First-principles data

crystal; space group; system; theory; remark; result
YSc2N3; P-3m1; electrons; r2SCAN + spin-orbit coupling; The undoped crystal's own electrons and holes change the coefficient by 10 μV/K or more up to 10¹⁹ per cm³ at 600 K and up to 10¹⁹ at 900 K, and the second set's often at heavier doping and lower temperature too. Those values hang on the gap, and on giving electrons and holes the same relaxation time. r2SCAN usually makes a gap too narrow. HSE06 gives these bands a gap of 0.90 eV; "(S²σ/τ)_max at T = 300 K 9.9 ×10¹⁰ W/(m K² s); (S²σ/τ)_max at T = 600 K 27 ×10¹⁰ W/(m K² s); (S²σ/τ)_max at T = 900 K 47 ×10¹⁰ W/(m K² s)"
hexagonal Zr3Cu4Ge2; P-62m; -; RPBE; -; "H adsorption energy (RPBE) -0.752 eV; adsorption energy of CO calculated with the RPBE functional -2.16 eV; ΔE_H* − ΔE_CO* from RPBE 1.40 eV"
orthorhombic Ba4As; Fdd2; -; r2SCAN+rVV10; -; "magnetic polarization J 0.041 T; spin polarization of the density of states at the Fermi level -14 %"
monoclinic Ba4Zn2PNAs2; Pm; (001) biaxial strain, ε = -0.5%; r2SCAN50; -; calculated minimum direct band gap 3.347 eV
monolayer arsenene on Ag(111); -; -; r2SCAN+rVV10 with HSE06 band edges; this method failed a lab check: a barrier's change between two contacts, against spectra; "Schottky barrier height for electrons 0.496 eV; Schottky barrier height for holes 1.61 eV"
orthorhombic NbPtB; Cmcm; -; DFT (r2SCAN); -; "plasma frequency 4.61 eV; rms electron group velocity at E_F 5.26 ×10⁵ m/s; product of resistivity and mean free path 13.3 ×10⁻¹⁶ Ω m²; lowest free-carrier plasma energy 2.99 eV; maximum Drude plasma frequency 5.24 eV; product of bulk resistivity and mean free path (ρ_0λ) along the optimal axis 10.3 ×10⁻¹⁶ Ω m²"
monoclinic Cu3Cr2IrO6; C2/m; (1 3 -1) face, on: cation; DFT (r2SCAN); -; "adsorption energy of CO at a cation site -2.99 eV; adsorption energy of H2O at a cation site -1.29 eV; cation-site adsorption energy of CO relative to that of H2O -1.70 eV"
pseudocubic Si3P4; P-43m; (1 0 0) face, outermost layer 2 P, subsurface 2 Si, from the bulk band edges; hybrid DFT (HSE06); -; surface electron affinity (EA) 5.0 eV
orthorhombic FeAsO4 (iron(III) arsenate); Imma; -; r2SCAN+U shifted to the HSE06 gap; -; "refractive index along the a axis at 589 nm 1.86; index of refraction along b at a wavelength of 589 nm 1.99; refractive index n in the crystallographic c direction at λ = 589 nm 1.97"
InGaN2; I-42d; -; DFT (r2SCAN); -; "dominant Raman mode frequency 498 1/cm; percentage of the total Raman spectral area in the strongest line 39; scattering efficiency of the strongest Raman line 580 ×10⁻⁹ per cm per sr; differential Raman cross section per unit volume summed over all lines 1500 ×10⁻⁹ per cm per sr; average high-frequency dielectric constant ε_∞ 6.98"
tetragonal WRu2Ni; P4/mmm; -; DFT-PBEsol; -; "C13 259.6 GPa; C33 453.6 GPa; C44 216.0 GPa; ν_H 0.276; longitudinal sound velocity v_l (polycrystalline) 6.202 km s⁻¹; S-wave velocity of the polycrystalline material 3.449 km s⁻¹"
cubic RhAsSe; P2_13; P = 10 GPa; hybrid DFT (HSE06); -; calculated band gap 1.7 eV